Calculated properties

At the r2SCAN+U level, Na3NpBr6 (space group P2_1/c, #14) shows a mean Bader charge (Na) of 0.89 e, a mean Bader charge (Np) of 2.00 e and a mean Bader charge (Br) of -0.78 e.